Ba2SmBiO6 (space group R-3) by r2SCAN -> DOS effective mass m<sub>d</sub>* of the conduction band 0.99 mₑ, effective density of states in the conduction band at 300 K 2.5e+19 per cm³, ΔE to next CB 3.74 eV, hole effective mass m<sub>p</sub>* 3.3 mₑ, valence-band density-of-states effective mass 12 mₑ, hole effective density of states (Nv) at 300 K 1.1e+21 per cm³
Y<sub>2</sub>Rh<sub>3</sub>Au (space group R-3m) by r2SCAN -> mean atoms-in-molecules (AIM) charge on Y 1.67 e, mean atoms-in-molecules (AIM) charge on Rh -0.79 e, mean atoms-in-molecules (AIM) charge on Au -0.97 e
LaNiPuO<sub>6</sub> (space group P-31c) by r2SCAN+U -> V<sub>zz</sub>(La) -11.1 ×10²¹ V/m², EFG asymmetry parameter η at the La site 0.00, La quadrupolar coupling constant C<sub>Q</sub> (absolute value) 55.5 MHz, highest-frequency La NQR line 11.9 MHz, V<sub>zz</sub>(Ni) -0.63 ×10²¹ V/m², EFG asymmetry parameter η at the Ni site 0.00
Sc<sub>2</sub>WO<sub>6</sub> (space group P4<sub>2</sub>/mnm), hydrogen at an interstitial site, in the growth that favours it most by r2SCAN with HSE06 band edges (remark: further charges may be stable) -> midgap formation energy -0.15 eV
BaNiIn6 (space group P4/mmm) by r2SCAN -> indium 5p occupation number per atom 2.2, E<sub>F</sub>-referenced center of mass of the occupied In 5p partial DOS -3.07 eV
Pnma MoGe2(100) on Fm-3m Cu(111), fit 4 by r2SCAN+rVV10 -> work of separation W<sub>sep</sub> 2.97 J/m^2, shortest film–substrate distance 2.27 Å, contact potential difference V<sub>CPD</sub> -0.0415 eV
In4Bi (space group C2/m) by r2SCAN+rVV10 -> elastic constant C<sub>44</sub> 16.9 GPa, elastic constant C<sub>55</sub> 11.0 GPa, elastic constant C<sub>66</sub> 13.5 GPa, elastic constant C<sub>15</sub> -0.8 GPa, elastic constant C<sub>25</sub> -5.5 GPa, elastic constant C<sub>35</sub> -0.1 GPa
KLiTe (space group P4/nmm) by r2SCAN+rVV10 -> in-plane electron effective mass m*<sub>ab</sub> 0.30 mₑ, electron effective mass m<sub>e</sub>* along the c direction 0.24 mₑ
Sc3TaN4 (space group Cmmm) by r2SCAN -> mass density 7.01 g/cc, energy above the convex hull of competing phases 35 meV atom⁻¹, atomisation energy per atom 6.90 eV/atom, density of states at the Fermi level 0.21 per eV per atom
Fr<sub>4</sub>RbBr<sub>5</sub> (space group Immm), (001) surface, 12.8 Å film by HISS -> computed bandgap 4.9 eV
Au3SnP7 (space group P21/m), Au vacancy, site 2e at 0.07 0.25 0.32, in the growth that favours it most by r2SCAN with HSE06 band edges -> midgap formation energy 0.40 eV
MgHfZr<sub>4</sub>N<sub>6</sub> (space group R-3m), (0001) surface by r2SCAN -> surface energy 2.1 J/m^2
CsNaSiS3 (space group P-1) by r2SCAN+rVV10 -> formation energy from the elements -1.3 eV/atom
Sc<sub>3</sub>SiN (space group P4/mbm) by r2SCAN -> V<sub>zz</sub>(Si) 2.87 ×10²¹ V/m², EFG asymmetry parameter η at the Si site 0.21, V<sub>zz</sub>(N) 0.63 ×10²¹ V/m², EFG asymmetry parameter η at the N site 0.00, N quadrupolar coupling constant C<sub>Q</sub> (absolute value) 0.310 MHz, highest-frequency N NQR line 0.233 MHz
Ca<sub>3</sub>ZnIn<sub>3</sub> (space group C2/m) by r2SCAN -> formation energy from the elements -0.5 eV/atom
ScHfGe4 (space group Amm2) by r2SCAN -> electronic density of states at the Fermi level N(E<sub>F</sub>) 0.26 per eV per atom